Simulation summary

At the r²SCAN level, YPt2In intermetallic in P63/mmc shows a spectral reflectance R(λ) at 450 nm of 44 %, a spectral reflectance R(λ) at 550 nm of 48 %, a spectral reflectance R(λ) at 633 nm of 55 % and a spectral reflectance R(λ) at 650 nm of 57 %.

According to r²SCAN, Co2Rh intermetallic in C2/m has a bulk modulus of 211 GPa.

At the r²SCAN level, C on Al's site next to C on Al's site in α-Al2O3 in R-3c (remark: the host may rearrange around C_Al–C_Al(0); C_Al–C_Al(0) may not be converged) shows a (2+/0) CTL above the VBM of 2.02 eV and a (0/2-) CTL above the VBM of 4.53 eV.

At the HSE level, the bismuth titanium ruthenium oxide BiTiRuO6 in P312 shows a calculated band gap of 1.43 eV.